Cu3BiO4 (space group I-42m)
functional: HSE06
remark: another spin order may be lower
net moment: 2.0 μB/formula unit

AuGdOSe (space group P4/nmm)
functional: WC
remark: another spin order may be lower
magnetic moment: 7.0 μB per formula unit

V₂Mg₄O₉ (space group P3̄c1)
functional: r2SCAN
magnetic moment: 0.00 μB per formula unit

V₄NbPa₃ThSi₃O₂₈ (space group P1)
functional: r2SCAN
total spin moment per formula unit: 0.00 μB

Li2Co4O5 (space group I-4m2)
functional: r2SCAN
magnetic moment per formula unit: 0.00 μB

Co2RuSb4 (space group I4/mmm)
functional: r²SCAN+rVV10
remark: the magnetic order is undecided
magnetic moment: 0.52 μB/formula unit

Fe3Ni2 (space group Pmna)
functional: r2SCAN
total magnetic moment: 9.75 μB per formula unit

Gd₂BaO₃ (space group C2/m)
functional: PBEsol+U
net magnetic moment: 0.00 μB/formula unit

rhombohedral AlLaO₃
functional: HSE06
magnetic moment: 0.00 μB/formula unit

ZnAuNi₂ (space group P4/mmm)
functional: r2SCAN
net moment per formula unit: 0.70 μB

Co₄GeSi (space group P4/mmm)
functional: LDA
remark: another spin order may be lower
magnetic moment per formula unit: 0.95 μB

Sr₄ON (space group P2/m)
functional: r2SCAN
total spin moment: 0.00 μB/formula unit